Computed values

UBa₂Na₂O₂S₄ (#2), niobium dopant on a uranium site
functional: r²SCAN with HSE06 band edges
remark: further charges may be stable
charge-state transition level (−1/+1) referenced to the VBM: 1.02 eV
charge-state transition level (−1/+1) under the CBM: 1.53 eV

amorphous LaAlO3, P on Al's site, mean over sites
functional: r2SCAN meta-GGA
remark: the same calculation in HSE06 failed its lab check; a learned potential made the glass
charge-state transition level (+1/+2) referenced to the VBM: 3.77 eV
charge-state transition level (0/+1) referenced to the VBM: 1.89 eV
charge-state transition level (−1/0) referenced to the VBM: 4.03 eV
charge-state transition level (0/+2) referenced to the VBM: 2.83 eV

ordered Hf₀.₅Zr₀.₅O₂ (#7), scandium-yttrium pair (Sc_Hf–Y_Hf), compositionally ordered alloy
functional: PBE0
remark: the host may rearrange around Sc_Hf–Y_Hf(+1)
charge-state transition level (0/+1) referenced to the VBM: 0.98 eV

Ga₂Ag₂SeS₃ (#5), silicon dopant on a gallium site
functional: DD-RSH-CAM
charge-state transition level (0/+1) referenced to the VBM: 2.52 eV
charge-state transition level (0/+1) under the CBM: 0.03 eV

Ca3ZrSi2O9 (P21/c), Ca vacancy, site 4e at 0.36 0.08 0.39
functional: HSE06 hybrid DFT
charge-state transition level (+2/+3) referenced to the VBM: 0.20 eV
charge-state transition level (+2/+3) under the CBM: 6.13 eV
charge-state transition level (+1/+2) referenced to the VBM: 1.00 eV
charge-state transition level (+1/+2) under the CBM: 5.34 eV

MgSeO₄ (#62), nitrogen dopant on an oxygen site, Wyckoff position 4c at (0.12, 0.25, 0.79)
functional: HSE06 hybrid DFT
charge-state transition level (+2/+3) referenced to the VBM: 1.43 eV
charge-state transition level (+2/+3) under the CBM: 4.19 eV
charge-state transition level (−1/0) referenced to the VBM: 2.66 eV
charge-state transition level (−1/0) under the CBM: 2.97 eV

wurtzite GaN (#186), phosphorus-beryllium pair (P_N–Beᵢ)
functional: HSE06 hybrid DFT
remark: the host may rearrange around P_N–Be_i(0)
charge-state transition level (0/+2) referenced to the VBM: 3.07 eV
charge-state transition level (0/+2) under the CBM: 0.13 eV

amorphous N₅₇.₁₄Si₄₂.₈₆, platinum dopant on a silicon site, avg. over sites
functional: HSE06 hybrid DFT
remark: this method failed its lab check in oxides; a learned potential made the glass
charge-state transition level (−1/0) referenced to the VBM: 1.20 eV
charge-state transition level (−1/0) under the CBM: 3.01 eV
charge-state transition level (−2/−1) referenced to the VBM: 1.67 eV
charge-state transition level (−2/−1) under the CBM: 2.53 eV
charge-state transition level (−3/−2) referenced to the VBM: 3.14 eV
charge-state transition level (−3/−2) under the CBM: 1.07 eV

MgSeO₃ (#62), carbon dopant on an oxygen site, crystallographic site 8d, x/a = 0.18, y/b = 0.08, z/c = 0.36
functional: DD-RSH-CAM
charge-state transition level (+2/+4) referenced to the VBM: 2.51 eV
charge-state transition level (+2/+4) under the CBM: 4.59 eV
charge-state transition level (+1/+2) referenced to the VBM: 2.74 eV
charge-state transition level (+1/+2) under the CBM: 4.36 eV
charge-state transition level (−2/−1) referenced to the VBM: 3.98 eV
charge-state transition level (−2/−1) under the CBM: 3.12 eV

ZnGaInO₄ (#10), missing zinc atom, compositionally ordered alloy
functional: HSE06 hybrid DFT
remark: the host may rearrange around v_Zn(+1); a lower state of v_Zn(+1) may be missing
charge-state transition level (−2/+1) referenced to the VBM: 1.20 eV
charge-state transition level (−2/+1) under the CBM: 1.78 eV

In2AsP (P-4m2), P vacancy
functional: DD-RSH-CAM
remark: further charges may be stable
charge-state transition level (+1/+3) referenced to the VBM: 0.13 eV
charge-state transition level (+1/+3) under the CBM: 0.80 eV
charge-state transition level (−1/+1) referenced to the VBM: 0.88 eV
charge-state transition level (−1/+1) under the CBM: 0.05 eV

amorphous O₆₆.₆₇Sn₃₃.₃₃, missing oxygen atom, avg. over sites
functional: HSE06 hybrid DFT
remark: this method failed its lab check; a learned potential made the glass; often metastable
charge-state transition level (0/+2) referenced to the VBM: 2.62 eV
charge-state transition level (0/+2) under the CBM: -0.31 eV

moissanite-6H (SiC), missing carbon atom, Wyckoff position 2b at (1/3, 2/3, 0.04)
functional: DD-RSH-CAM
remark: further charges may be stable
charge-state transition level (+1/+2) referenced to the VBM: 1.89 eV
charge-state transition level (+1/+2) under the CBM: 1.25 eV
charge-state transition level (0/+1) referenced to the VBM: 2.01 eV
charge-state transition level (0/+1) under the CBM: 1.13 eV
charge-state transition level (−2/0) referenced to the VBM: 3.02 eV
charge-state transition level (−2/0) under the CBM: 0.12 eV

monoclinic ZrO₂ (#14), vacancy-vacancy pair (v_O–v_Zr)
functional: HSE06 hybrid DFT
charge-state transition level (−3/−2) referenced to the VBM: 4.96 eV

Sc₂CaS₄ (#62), calcium antisite on the scandium site, Wyckoff position 4c at (0.06, 0.25, 0.39)
functional: r²SCAN with HSE06 band edges
remark: further charges may be stable
charge-state transition level (−1/0) referenced to the VBM: 0.11 eV
charge-state transition level (−1/0) under the CBM: 2.16 eV

Na₃As (#194), native sodium interstitial
functional: HSE06 hybrid DFT
charge-state transition level (0/+1) referenced to the VBM: 0.74 eV
charge-state transition level (0/+1) under the CBM: 0.00 eV